DFT results

formula	symmetry	system	method	remark	result	measured
LaSbP2	Cm	Ba substituting for La, 11.1% Ba	GAM	-	theoretical largest spacing between adjacent energy levels near the Fermi level 0.248 eV; theoretical highest occupied to lowest unoccupied eigenvalue gap 0.000 eV	-
In2SnS5	P1, triclinic	Se at the S position (site 2 of 5), 1-in-20 replacement	DFT-LDA	-	theoretical largest spacing between adjacent energy levels near the Fermi level 1.340 eV; theoretical highest occupied to lowest unoccupied eigenvalue gap 1.340 eV	-
double perovskite K2LiAlH6	-	-	vdW-DF3-opt2	-	theoretical largest spacing between adjacent energy levels near the Fermi level 2.547 eV; theoretical highest occupied to lowest unoccupied eigenvalue gap 2.547 eV	-
kyanite (Al2SiO5)	-	Pt at the Al position (site 4 of 4), 1-in-8 replacement	r2SCAN+rVV10	doubtful	theoretical largest spacing between adjacent energy levels near the Fermi level 1.607 eV	undoped Al2SiO5 (kyanite, P-1): band gap = 9.4 eV (300 K, normal-incidence specular reflectance)